Calculated properties

Crystal & Space group & Case & Functional & Em (Cu_i, lowest-barrier path) [eV] \\
\hline
Zn2V3O8 & P4_332 & ion: Cu, by: interstitial, directions: 1 & r²SCAN+U+rVV10 (on a learned potential's structures, which DFT didn't relax again where its forces were small, with any size correction from that potential's own relaxations) & 2.28 \\